Simulation summary

cubic Y2O3, Zn replacing Y, Wyckoff 24d, x = 0.28, y = 0, z = 0.25
functional: HSE06
remark: further charges may be stable
(3+/2+) charge transition level above the VBM: 0.39 eV
(3+/2+) charge transition level below the CBM: 5.27 eV
(2+/+) charge transition level above the VBM: 0.60 eV
(2+/+) charge transition level below the CBM: 5.05 eV
(+/−) charge transition level above the VBM: 1.15 eV
(+/−) charge transition level below the CBM: 4.50 eV

cation-ordered wurtzite Zn3WN4, W-on-Zn antisite, crystallographic site 4b, atomic coordinates (0.25, 0.33, 0.5)
functional: HSE06
(+/0) charge transition level above the VBM: 2.60 eV
(0/−) charge transition level above the VBM: 2.67 eV
(−/2−) charge transition level above the VBM: 3.30 eV
(−/2−) charge transition level below the CBM: 0.55 eV

ordered Hf0.5Zr0.5O2 (space group Cmmm), Hf self-interstitial
functional: DD-RSH-CAM
(4+/2+) charge transition level above the VBM: 4.73 eV
(4+/2+) charge transition level below the CBM: 1.72 eV
(2+/0) charge transition level above the VBM: 5.57 eV
(2+/0) charge transition level below the CBM: 0.88 eV
(0/−) charge transition level above the VBM: 5.61 eV
(0/−) charge transition level below the CBM: 0.84 eV

Cd3 Se1 Te2 (space group Cc), In replacing Cd, at (0.0, 0.24, 0.52), Wyckoff 4a
functional: r2SCAN+rVV10 with HSE06 band edges
(+/0) charge transition level above the VBM: 1.46 eV
(+/0) charge transition level below the CBM: 0.01 eV

alpha-Si3N4, As replacing N, direct coordinates 0.0 0.69 0.04, Wyckoff symbol 6c
functional: HSE06
remark: further charges may be stable
(2+/+) charge transition level above the VBM: 0.94 eV
(2+/+) charge transition level below the CBM: 5.20 eV
(+/0) charge transition level above the VBM: 1.23 eV
(+/0) charge transition level below the CBM: 4.91 eV
(0/2−) charge transition level above the VBM: 5.21 eV
(0/2−) charge transition level below the CBM: 0.93 eV

ordered Mg0.75Hg0.25Se (space group P-43m), Mg monovacancy
functional: r2SCAN+rVV10 with HSE06 band edges
(3+/2+) charge transition level above the VBM: 0.17 eV
(3+/2+) charge transition level below the CBM: 2.16 eV
(2+/0) charge transition level above the VBM: 0.62 eV
(2+/0) charge transition level below the CBM: 1.71 eV
(−/2−) charge transition level above the VBM: 1.49 eV
(−/2−) charge transition level below the CBM: 0.84 eV

RhSb2 (space group P21/c), C on Sb's site, site 4e at 0.16 0.14 0.83
functional: HSE06
(+/0) charge transition level above the VBM: 0.12 eV
(+/0) charge transition level below the CBM: 0.00 eV

ordered In1.5Ga0.5O3 (space group R-3), Mg replacing In
functional: HSE06
(2+/+) charge transition level above the VBM: 0.56 eV
(2+/+) charge transition level below the CBM: 2.43 eV
(+/−) charge transition level above the VBM: 0.94 eV
(+/−) charge transition level below the CBM: 2.06 eV

Ga1 La3 O6 (space group Cmc2_1), La-on-Ga antisite
functional: r2SCAN with HSE06 band edges
(+/0) charge transition level above the VBM: 1.11 eV
(+/0) charge transition level below the CBM: 4.37 eV
(0/2−) charge transition level above the VBM: 4.51 eV
(0/2−) charge transition level below the CBM: 0.97 eV
(2−/4−) charge transition level above the VBM: 4.61 eV

Li8 N2 Te1 (space group I4_1md), N self-interstitial
functional: HSE06
remark: further charges may be stable
(+/0) charge transition level above the VBM: 1.49 eV
(+/0) charge transition level below the CBM: 1.90 eV
(0/−) charge transition level above the VBM: 2.25 eV
(0/−) charge transition level below the CBM: 1.13 eV
(−/3−) charge transition level above the VBM: 3.04 eV
(−/3−) charge transition level below the CBM: 0.35 eV

bixbyite In2O3, C–C complex (C_O–C_O)
functional: HSE06
remark: C_O–C_O(+8) is lower with its parts further apart; C_O–C_O(+8) may not be converged; C_O–C_O(+6) may not be converged; a level of C_O–C_O may be missing
(8+/6+) charge transition level above the VBM: 0.35 eV
(8+/6+) charge transition level below the CBM: 2.25 eV

Mg1 O5 Te2 (space group Pbcn), Mg self-interstitial
functional: DD-RSH-CAM
remark: further charges may be stable
(2+/0) charge transition level above the VBM: 2.59 eV
(2+/0) charge transition level below the CBM: 1.66 eV